scheelite-type yttrium vanadate, substitutional Mg impurity at the Y site, growth conditions giving the lowest defect formation energy | r²SCAN with HSE06 band edges (remark: further charges may be stable) | ΔH$_f$ (E$_F$ = E$_{VBM}$ + E$_g$/2): 1.24 eV
Cu2ZnSiS4 (Pc), Al on Zn's site, in the growth that favours it most | r²SCAN with HSE06 band edges (remark: further charges may be stable) | ΔH$_f$ (E$_F$ = E$_{VBM}$ + E$_g$/2): 0.89 eV
Cu2WO4 (P-1), O vacancy, site 2i at 0.49 0.45 0.66, in the growth that favours it most | r²SCAN with HSE06 band edges (remark: further charges may be stable) | ΔH$_f$ (E$_F$ = E$_{VBM}$ + E$_g$/2): 2.85 eV
triclinic Ag$_{10}$Si$_4$O$_{13}$ (No. 2), substitutional Cl impurity at the O site, Wyckoff position 2i (0.18, 0.12, 0.22), chemical potentials set by the decomposition products | r²SCAN with HSE06 band edges (remark: further charges may be stable) | ΔH$_f$ (E$_F$ = E$_{VBM}$ + E$_g$/2): 2.08 eV
CuAu-ordered In$_{0.5}$Al$_{0.5}$As (No. 115), As antisite on the Al site, growth conditions giving the lowest defect formation energy | r²SCAN+rVV10 with HSE06 band edges | ΔH$_f$ (E$_F$ = E$_{VBM}$ + E$_g$/2): 1.35 eV
tetragonal CuHg$_2$GaS$_4$ (No. 82), Hg antisite on the Cu site, growth conditions giving the lowest defect formation energy | r²SCAN with HSE06 band edges | ΔH$_f$ (E$_F$ = E$_{VBM}$ + E$_g$/2): -0.04 eV
orthorhombic dicalcium stannate (No. 55), substitutional La impurity at the Ca site, growth conditions giving the lowest defect formation energy | r²SCAN with HSE06 band edges | ΔH$_f$ (E$_F$ = E$_{VBM}$ + E$_g$/2): -0.43 eV
Al2Se3 (Cc), interstitial H, in the growth that favours it most | r²SCAN+rVV10 with HSE06 band edges | ΔH$_f$ (E$_F$ = E$_{VBM}$ + E$_g$/2): 1.50 eV
trigonal barium metatantalate (No. 162), substitutional F impurity at the O site, growth conditions giving the lowest defect formation energy | r²SCAN with HSE06 band edges | ΔH$_f$ (E$_F$ = E$_{VBM}$ + E$_g$/2): -0.49 eV
Mg2Mo3O8 (P63mc), Mg vacancy, site 2b at 1/3 2/3 0, in the growth that favours it most | r²SCAN with HSE06 band edges | ΔH$_f$ (E$_F$ = E$_{VBM}$ + E$_g$/2): 2.60 eV
scheelite calcium wolframate, interstitial H, growth conditions giving the lowest defect formation energy | r²SCAN with HSE06 band edges (remark: further charges may be stable) | ΔH$_f$ (E$_F$ = E$_{VBM}$ + E$_g$/2): 1.04 eV
orthorhombic Ba$_4$MgSi$_2$N$_6$ (No. 70), substitutional Li impurity at the Mg site, growth conditions giving the lowest defect formation energy | r²SCAN with HSE06 band edges | ΔH$_f$ (E$_F$ = E$_{VBM}$ + E$_g$/2): 0.48 eV
Sr2ZnMoO6 (I4/m), interstitial H, in the growth that favours it most | r²SCAN with HSE06 band edges (remark: further charges may be stable) | ΔH$_f$ (E$_F$ = E$_{VBM}$ + E$_g$/2): -0.02 eV
hexagonal Ca$_3$Ge$_4$ (No. 176), substitutional P impurity at the Ge site, Wyckoff 2d, x = 2/3, y = 1/3, z = 0.25, chemical potentials most favourable to this defect | r²SCAN with HSE06 band edges | ΔH$_f$ (E$_F$ = E$_{VBM}$ + E$_g$/2): 0.67 eV
BiInS3 (P21/m), Sn on Bi's site, in the growth that favours it most | r²SCAN+rVV10 with HSE06 band edges (remark: further charges may be stable) | ΔH$_f$ (E$_F$ = E$_{VBM}$ + E$_g$/2): 0.22 eV
chalcopyrite-type zinc silicon diphosphide, vacancy on the P sublattice, growth conditions giving the lowest defect formation energy | r²SCAN with HSE06 band edges | ΔH$_f$ (E$_F$ = E$_{VBM}$ + E$_g$/2): 2.52 eV